Simulation summary

Crystal & Symmetry & System & Method & Remark & Result \\
\hline
As3 Ba1 Rh5 & Cmcm, no. 63 & - & DFT (r2SCAN) & - & N(E$_{F}$) 0.45 per eV per atom \\
Ag1 P1 Sr1 & P6$_{3}$/mmc, no. 194 & Ag antisite on the Sr site (AgSr), at the defect's most favorable μ limit & r²SCAN with HSE06 band edges & further charges may be stable & defect formation energy at the valence band maximum (q = -1) 1.12 eV; defect formation energy at the valence band maximum (q = -3) 3.17 eV \\
C5H10N2O6 & P21 & at 8 GPa & r²SCAN+D3(BJ) & - & theoretical VBM–CBM gap 5.16 eV \\
As2 La1 P3 & P2$_{1}$/m, no. 11 & - & DFT (r2SCAN) & - & elastic stiffness C44 22.3 GPa; elastic stiffness C55 29.8 GPa; elastic stiffness C66 34.1 GPa; elastic stiffness C15 -29.7 GPa; elastic stiffness C25 -11.3 GPa; elastic stiffness C35 -23.4 GPa \\